Crystal  Symmetry  System  Functional  Remark  Result
rhombohedral FeVF6  R-3  for T = 300 K  r2SCAN+U  -  frequency below which heat is carried in 100 nm grains (50%) 94 cm-1; frequency below which heat is carried in 100 nm grains (90%) 308 cm-1
tetragonal Ba2TiNbO6  P4/mmm  sheared by +1.12% between the [100] and [001] axes  MACE-MPA-0 (machine-learned potential)  -  energy relative to the unstrained cell 0.459 meV/atom; shear stress 0.953 GPa
tetragonal W2RuNi  P4/mmm  copper incorporated on the ruthenium sublattice, 1 in every 8 substituted  r2SCAN+SOC  -  substitution energy 0.96 eV
monoclinic Li2DySbS4  P2/m  -  r²SCAN  -  energy of formation -1.43 eV per atom
Hg3Nb2(SO4)F10  Fdd2  -  HSE06  -  calculated band gap 3.27 eV
sinoite (Si2N2O)  -  vacancy on the oxygen sublattice  r²SCAN  -  transition level above valence band (+2/0) 0.65 eV; transition level above valence band (0/-1) 5.02 eV; transition level above valence band (-1/-2) 5.60 eV
hexagonal ErMgPd  P-62m  -  r²SCAN  -  resistivity times mean free path along worst axis 26.9 ×10⁻¹⁶ Ω m²
trigonal HfZrNb2N4  P3m1  in the unit cell of HfZrRu2N4  PBEsol+DMFT  -  largest lasting moment of a d shell in the paramagnet 0.100 μB; largest instantaneous moment of a d shell 1.673 μB; mass enhancement of the quasiparticles 1.062
monoclinic La6Sb2AsSe3  C2/m  -  r2SCAN+rVV10  -  mean Bader charge (La) 1.59 e; mean Bader charge (Sb) -1.66 e; mean Bader charge (As) -1.81 e; mean Bader charge (Se) -1.46 e
monoclinic Rb2BaNpTe4  P2/m  -  r2SCAN+rVV10 shifted to the HSE06 gap  -  refractive index at long wavelengths 2.47; electronic permittivity 6.09; refractive index at 589 nm 2.55; birefringence at long wavelengths 0.292; birefringence at 589 nm 0.704; onset of direct absorption at 1 per μm 1.38 eV
SrInBr2Cl  P21/m  -  r2SCAN+rVV10  -  electrons per atom (filled shells, In 5s) 1.9; band centre from the valence band top (filled shells, In 5s) -2.17 eV; electrons per atom (filled shells, In 5p) 0.8; electrons per atom (filled shells, Br 4p) 5.6; band centre from the valence band top (filled shells, Br 4p) -2.08 eV; electrons per atom (filled shells, Cl 3p) 5.8
LiV4Ru5  P4/mmm  -  r²SCAN  -  mean interband ε2 from 800 to 2500 nm 45
rhombohedral MgHfN2  R-3m  for T = 300 K  r²SCAN  -  median free path (heat carriers) 43 nm; median speed (heat carriers) 3.8 km/s; median lifetime (heat carriers) 11 ps
monoclinic NbV2Ga3  C2/m  -  r²SCAN  -  lowest optical phonon at the zone centre (negative if imaginary) 147.4 cm⁻¹
monoclinic Rb2NaBO3  C2  -  r²SCAN  -  energy above hull 20 meV/atom; cohesive energy 4.54 eV/atom; density 3.54 g/cm³
tetragonal Ga4SnSb2Te  I-42m  -  r2SCAN + spin-orbit coupling  The undoped crystal's own electrons and holes change the coefficient by 10 μV/K or more up to 10¹⁸ per cm³ at 600 K and up to 10¹⁹ at 900 K, and the second set's often at heavier doping and lower temperature too. Those values, of which some even have their sign reversed, hang on the gap, and on giving electrons and holes the same relaxation time. r2SCAN usually makes a gap too narrow. HSE06 gives these bands a gap of 0.63 eV  undoped conductivity over relaxation time (300 K) 0.0056 ×10¹⁸ per Ω m s; undoped conductivity over relaxation time (600 K) 0.16 ×10¹⁸ per Ω m s; undoped conductivity over relaxation time (900 K) 0.78 ×10¹⁸ per Ω m s
orthorhombic Ho6AsP4  Cmcm  -  r²SCAN  -  energy of formation -1.69 eV per atom
tetragonal TiNbC2  P4/mmm  -  r²SCAN  -  resistivity times mean free path along worst axis 9.94 ×10⁻¹⁶ Ω m²
hexagonal Zr6PdGe2  P-62m  -  r²SCAN  -  elastic constant (C11) 211 GPa; elastic constant (C12) 84.6 GPa; elastic constant (C13) 89.2 GPa; elastic constant (C33) 173 GPa; elastic constant (C44) 67.8 GPa
orthorhombic Ca6Ni2Au  Immm  -  r²SCAN  -  volume 27.4 Å³ per atom
NaLa2TaO6  P21/c  +2% uniaxial strain along [100]  GGA-PBEsol  -  lowest optical phonon at the zone centre (negative if imaginary) 55.10 cm⁻¹; mean electronic relative permittivity 4.565; long-wavelength refractive index (mean over directions) 2.137
La2Rh4InGa3  P-4m2  -  r²SCAN  -  width of hyperbolic range 0.00 eV; mean interband ε2 from 800 to 2500 nm 42
rhombohedral In2Sb2S3Se3  R3m  ε_biax = -1% in the (0001) plane  r2SCAN+D3(BJ)  -  lattice constant a 3.895 Å; lattice constant c 56.11 Å; density 5.448 g/cm³; mean distance to the nearest neighbour 2.672 Å; shortest distance from Sb to its first shell of neighbours 2.646 Å; longest distance from Sb to its first shell of neighbours 2.977 Å
tetragonal Ga2Se3  I41md  for T = 600 K  r2SCAN+rVV10  -  lattice thermal conductivity (a) 1.3 W/(m K); lattice thermal conductivity (b) 1.3 W/(m K); lattice thermal conductivity (c) 1.1 W/(m K)